Computed values

When Sr₇Tc₈O₂₄ (Pm3̄m) is calculated with r2SCAN, the volume per atom is 12.5 Å³ per atom.
When Ca₃YZr₂N₆ (C2/m) is calculated with r2SCAN, the mean Bader atomic volume of calcium is 11.8 Å^3, the mean Bader atomic volume of yttrium is 12.6 Å^3, the mean Bader atomic volume of zirconium is 11.1 Å^3 and the mean Bader atomic volume of nitrogen is 15.9 Å^3.
We ran PBEsol on Mg substituting for In (site 3 of 3) in In6AlSb7 (P1) (1 in 12) and found that its theoretical HOMO-LUMO gap is 0.000 eV.
When Ca2InF7 (P21/c) is calculated with r2SCAN, the electron DOS effective mass is 0.62 m_e, the effective conduction band density of states (300 K) is 1.2e+19 per cm³, the energy of the next conduction band above the lowest one is 0.75 eV, the effective hole mass is 42 m_e, the hole DOS mass m_dh is 23 m_e and the effective density of states in the valence band at 300 K is 2.7e+21 per cm³.
When MgMo2O4 (Fd-3m) (at 6 GPa) is calculated with HSE06 (remark: without LO-TO splitting), the highest Γ-point phonon frequency is 797 cm-1.
We ran PBEsol on Cu_Pd⁰ (next to 2 Cu, 3 In and 7 Pd) in Pd₄CuIn (C2/m) (36-atom cell, from the pure elements) and found that its ΔE_f is 0.23 eV.
We ran r2SCAN on Agᵢ in glassy Si₀.₄N₀.₄O₀.₂ (mean over sites, Fermi level at the valence band's top, against fcc Ag) (remark: the same calculation in HSE06 failed its lab check in oxides; a learned potential made the glass) and found that its E_f (q = +2) is 0.87 eV, its E_f (q = +1) is 0.26 eV, its E_f (q = 0) is 2.57 eV and its E_f (q = -1) is 4.96 eV.
When TiNiPdZn (I-4m2) is calculated with r2SCAN, the CIE L* is 80, the CIELAB red-green coordinate a* is -4, the b* value is 2 and the CIELAB chroma is 4.
We ran r2SCAN+D4 on Sb₂₂Te₃ (R3) and found that its shear modulus of elasticity is 25 GPa and its modulus of elasticity is 60 GPa.
We ran r2SCAN+rVV10 on Tl₃La₂BiS₆ (C2/m) and found that its effective mass of electrons in the [101̄] direction is 0.16 m_e, its m_e* (4° from [101]) is 0.46 m_e and its electron effective mass along the b axis is 0.62 m_e.
We ran r2SCAN+rVV10 shifted to the HSE06 gap on K₂TeI₄Cl₂ (C2/m) and found that its refractive index extrapolated to infinite wavelength is 2.38, its ε_∞ is 5.68, its real refractive index (589 nm) is 2.84, its zero-frequency electronic birefringence Δn(0) is 0.454, its birefringence value (Δn) at λ = 589 nm is 0.950 and its photon energy at which the direct absorption coefficient reaches 1 μm⁻¹ is 2.40 eV.
We ran r2SCAN on LaSnGe (Cmcm) and found that its 5d orbital population per La atom (occupied states) is 2.1, its occupied La 5d band centre relative to E_F is -1.93 eV, its 4f orbital population per La atom (occupied states) is 0.1, its occupied La 4f band centre relative to E_F is -1.35 eV, its 5s orbital population per Sn atom (occupied states) is 1.4 and its occupied Sn 5s band centre relative to E_F is -6.85 eV.
We ran HSE06 on a La₃SnO₆(0001) slab (R3̄) (top layer half a plane of Sn, then 3 O, from the bulk band edges) and found that its conduction band minimum below the vacuum level is 0.98 eV.
When P4/mmm SrNb4O6(001) on R-3m RbSmSe2(11-20) is calculated with r2SCAN+rVV10, the shortest film–substrate distance is 2.32 Å and the dipole-induced potential shift at the interface is -0.605 eV.
We ran r2SCAN+rVV10 with HSE06 band edges on a Ca(OH)₂/PtSeS van der Waals heterostructure (remark: this method failed a lab check: barrier for holes) and found that its valence band step from Ca(OH)₂ to PtSeS is -0.478 eV.
We ran r2SCAN+U+rVV10 on NH₄V(NH₃)O(PO₄) (P2₁) and found that its bandgap pressure coefficient α_P is 16.3 meV/GPa, its theoretical hydrostatic deformation potential of the gap (dE_g/dlnV) is -0.74 eV, its theoretical logarithmic volume derivative of the minimum direct bandgap is -0.60 eV, its relative change in magnetic moment per unit volumetric strain, (dM/M)/(dV/V) is 0.05 and its bulk modulus is 45.7 GPa.